Y2V3Ge4 (space group P21/c) by r²SCAN → electrons per atom (filled shells, Ge 4p) 3.1, band centre from the Fermi level (filled shells, Ge 4p) -2.99 eV
TiMoSi2 (space group Pmn21) by GGA-PBEsol → lowest optical phonon at the zone centre (negative if imaginary) 173.5 cm⁻¹
tetragonal CrCoPt2 (space group P4/mmm, No. 123) by r²SCAN → reflectance (450 nm) 63 %, reflectance (550 nm) 64 %, reflectance (633 nm) 66 %, reflectance (650 nm) 66 %
trigonal AlPSiS (space group P3m1, No. 156) by HLE16 → hole mass (harmonic mean over directions) 0.907 m_e
orthorhombic W3MnB3 (space group Cmcm, No. 63) by r²SCAN → magnetisation 0.30 T, spin polarisation at Fermi level -1 %
AlAsP (P content 12.5%)/AlAsP (P content 62.5%) heterojunction, coherently strained to (110)-oriented GaAs by HSE06+SOC → electron barrier from the first layer into the second -0.152 eV, hole barrier from the first layer into the second 0.151 eV, theoretical first layer's gap 1.987 eV, theoretical second layer's gap 1.986 eV
tetragonal YFe4Ge2 (space group P4_2/mnm, No. 136) by r²SCAN → net magnetic moment 1.41 μB per atom
monoclinic SiTe (space group C2, No. 5) by r2SCAN+rVV10 and r2SCAN → strongest infrared line 261 cm-1, strongest infrared line's intensity 194 km/mol, total infrared intensity 310 km/mol, highest polar longitudinal frequency 491 cm-1
cubic GdYbAg2 (space group Fm-3m, No. 225) by r²SCAN → states at the Fermi level per eV per atom of its element (Gd 5d) 0.92, states at the Fermi level per eV per atom of its element (Gd 4f) 0.057, states at the Fermi level per eV per atom of its element (Yb 5d) 0.71, states at the Fermi level per eV per atom of its element (Yb 4f) 1.44, states at the Fermi level per eV per atom of its element (Ag 4d) 0.055
orthorhombic Hf2ZrN (space group Cmmm, No. 65), no spin by r²SCAN → volume 17.6 Å³ per atom
ZrGeO4 (space group I41/a) by r²SCAN → formation energy -2.80 eV per atom
CdH2I5 (space group P1) by r2SCAN+rVV10 → nearest neighbours (H–I) 1.78 Å, nearest neighbours (Cd–I) 2.74 Å